DFT results

r2SCAN+U gives rhombohedral In$_{2}$NiBiO$_{6}$ (space group #146) a phonon contribution to the entropy (T = 50 K) of 17 J/(mol K), a phonon contribution to the entropy (T = 100 K) of 60 J/(mol K), a phonon contribution to the entropy (T = 200 K) of 152 J/(mol K), a phonon contribution to the entropy (T = 298 K) of 228 J/(mol K), a phonon contribution to the entropy (T = 600 K) of 386 J/(mol K) and a phonon contribution to the entropy (T = 1000 K) of 509 J/(mol K). DFT-r2SCAN predicts that monoclinic SnBa$_{2}$OF$_{6}$ (space group #9) has a phonon contribution to the entropy (T = 50 K) of 30 J/(mol K), a phonon contribution to the entropy (T = 100 K) of 94 J/(mol K), a phonon contribution to the entropy (T = 200 K) of 206 J/(mol K), a phonon contribution to the entropy (T = 298 K) of 289 J/(mol K), a phonon contribution to the entropy (T = 600 K) of 450 J/(mol K) and a phonon contribution to the entropy (T = 1000 K) of 574 J/(mol K). r2SCAN+U predicts that triclinic Ba$_{7}$CrB$_{6}$O$_{18}$ (space group #2) has a phonon contribution to the entropy (T = 50 K) of 80 J/(mol K), a phonon contribution to the entropy (T = 100 K) of 227 J/(mol K), a phonon contribution to the entropy (T = 200 K) of 486 J/(mol K), a phonon contribution to the entropy (T = 298 K) of 688 J/(mol K), a phonon contribution to the entropy (T = 600 K) of 1130 J/(mol K) and a phonon contribution to the entropy (T = 1000 K) of 1504 J/(mol K). DFT-r2SCAN gives MgZn2O3 (space group Imm2) a phonon contribution to the entropy (T = 50 K) of 7.2 J/(mol K), a phonon contribution to the entropy (T = 100 K) of 28.8 J/(mol K), a phonon contribution to the entropy (T = 200 K) of 75.6 J/(mol K), a phonon contribution to the entropy (T = 298 K) of 117.0 J/(mol K), a phonon contribution to the entropy (T = 600 K) of 207.6 J/(mol K) and a phonon contribution to the entropy (T = 1000 K) of 280.8 J/(mol K). DFT-r2SCAN predicts that hexagonal LaS$_{3}$H$_{3}$ (space group #176) has a phonon contribution to the entropy (T = 50 K) of 16.1 J/(mol K), a phonon contribution to the entropy (T = 100 K) of 51.1 J/(mol K), a phonon contribution to the entropy (T = 200 K) of 115.5 J/(mol K), a phonon contribution to the entropy (T = 298 K) of 163.8 J/(mol K), a phonon contribution to the entropy (T = 600 K) of 260.4 J/(mol K) and a phonon contribution to the entropy (T = 1000 K) of 337.4 J/(mol K). DFT-r2SCAN predicts that Pb2(CO3)Cl2 (space group P4/mbm) has a phonon contribution to the entropy (T = 50 K) of 50.4 J/(mol K), a phonon contribution to the entropy (T = 100 K) of 115.2 J/(mol K), a phonon contribution to the entropy (T = 200 K) of 204.0 J/(mol K), a phonon contribution to the entropy (T = 298 K) of 263.2 J/(mol K), a phonon contribution to the entropy (T = 600 K) of 380.0 J/(mol K) and a phonon contribution to the entropy (T = 1000 K) of 475.2 J/(mol K). r2SCAN+rVV10 gives monoclinic Y$_{4}$GeTe$_{4}$ (space group #12) a phonon contribution to the entropy (T = 50 K) of 48.6 J/(mol K), a phonon contribution to the entropy (T = 100 K) of 143.1 J/(mol K), a phonon contribution to the entropy (T = 200 K) of 277.2 J/(mol K), a phonon contribution to the entropy (T = 298 K) of 362.7 J/(mol K), a phonon contribution to the entropy (T = 600 K) of 516.6 J/(mol K) and a phonon contribution to the entropy (T = 1000 K) of 630.9 J/(mol K). DFT-r2SCAN gives SrCaO2 (space group P4/mmm) a phonon contribution to the entropy (T = 50 K) of 4.8 J/(mol K), a phonon contribution to the entropy (T = 100 K) of 24.4 J/(mol K), a phonon contribution to the entropy (T = 200 K) of 66.4 J/(mol K), a phonon contribution to the entropy (T = 298 K) of 99.6 J/(mol K), a phonon contribution to the entropy (T = 600 K) of 164.4 J/(mol K) and a phonon contribution to the entropy (T = 1000 K) of 214.4 J/(mol K). DFT-r2SCAN predicts that tetragonal GaMnNi$_{2}$ (space group #139) has a phonon contribution to the entropy (T = 50 K) of 6.4 J/(mol K), a phonon contribution to the entropy (T = 100 K) of 31.6 J/(mol K), a phonon contribution to the entropy (T = 200 K) of 81.2 J/(mol K), a phonon contribution to the entropy (T = 298 K) of 116.8 J/(mol K), a phonon contribution to the entropy (T = 600 K) of 183.6 J/(mol K) and a phonon contribution to the entropy (T = 1000 K) of 234.0 J/(mol K). DFT-r2SCAN predicts that NaCl-type gadolinium phosphide (GdP) has a phonon contribution to the entropy (T = 50 K) of 6.4 J/(mol K), a phonon contribution to the entropy (T = 100 K) of 21.2 J/(mol K), a phonon contribution to the entropy (T = 200 K) of 46.8 J/(mol K), a phonon contribution to the entropy (T = 298 K) of 64.6 J/(mol K), a phonon contribution to the entropy (T = 600 K) of 98.2 J/(mol K) and a phonon contribution to the entropy (T = 1000 K) of 123.4 J/(mol K). DFT-r2SCAN predicts that hexagonal Sc$_{5}$Ge$_{3}$ (space group #193) has a phonon contribution to the entropy (T = 50 K) of 15.2 J/(mol K), a phonon contribution to the entropy (T = 100 K) of 69.6 J/(mol K), a phonon contribution to the entropy (T = 200 K) of 171.2 J/(mol K), a phonon contribution to the entropy (T = 298 K) of 243.2 J/(mol K), a phonon contribution to the entropy (T = 600 K) of 377.6 J/(mol K) and a phonon contribution to the entropy (T = 1000 K) of 478.4 J/(mol K). r2SCAN+U gives monoclinic FeSr$_{2}$F$_{6}$ (space group #14) a phonon contribution to the entropy (T = 50 K) of 21.6 J/(mol K), a phonon contribution to the entropy (T = 100 K) of 73.8 J/(mol K), a phonon contribution to the entropy (T = 200 K) of 174.6 J/(mol K), a phonon contribution to the entropy (T = 298 K) of 250.2 J/(mol K), a phonon contribution to the entropy (T = 600 K) of 397.8 J/(mol K) and a phonon contribution to the entropy (T = 1000 K) of 510.3 J/(mol K). DFT-r2SCAN gives MgCd2S3 (space group Cmc21) a phonon contribution to the entropy (T = 50 K) of 28.8 J/(mol K), a phonon contribution to the entropy (T = 100 K) of 71.4 J/(mol K), a phonon contribution to the entropy (T = 200 K) of 143.4 J/(mol K), a phonon contribution to the entropy (T = 298 K) of 195.6 J/(mol K), a phonon contribution to the entropy (T = 600 K) of 295.2 J/(mol K) and a phonon contribution to the entropy (T = 1000 K) of 370.2 J/(mol K). r2SCAN+rVV10 gives hexagonal SnCuLa$_{3}$Se$_{7}$ (space group #173) a phonon contribution to the entropy (T = 50 K) of 70 J/(mol K), a phonon contribution to the entropy (T = 100 K) of 191 J/(mol K), a phonon contribution to the entropy (T = 200 K) of 366 J/(mol K), a phonon contribution to the entropy (T = 298 K) of 479 J/(mol K), a phonon contribution to the entropy (T = 600 K) of 684 J/(mol K) and a phonon contribution to the entropy (T = 1000 K) of 836 J/(mol K). DFT-r2SCAN predicts that tetragonal HfMgN$_{2}$ (space group #141) has a phonon contribution to the entropy (T = 50 K) of 4.0 J/(mol K), a phonon contribution to the entropy (T = 100 K) of 16.0 J/(mol K), a phonon contribution to the entropy (T = 200 K) of 45.6 J/(mol K), a phonon contribution to the entropy (T = 298 K) of 72.4 J/(mol K), a phonon contribution to the entropy (T = 600 K) of 132.0 J/(mol K) and a phonon contribution to the entropy (T = 1000 K) of 180.8 J/(mol K). DFT-r2SCAN gives trigonal ZnCuBa$_{2}$O$_{2}$Se$_{2}$ (space group #156) a phonon contribution to the entropy (T = 50 K) of 41.6 J/(mol K), a phonon contribution to the entropy (T = 100 K) of 112.0 J/(mol K), a phonon contribution to the entropy (T = 200 K) of 216.8 J/(mol K), a phonon contribution to the entropy (T = 298 K) of 287.2 J/(mol K), a phonon contribution to the entropy (T = 600 K) of 420.8 J/(mol K) and a phonon contribution to the entropy (T = 1000 K) of 521.6 J/(mol K).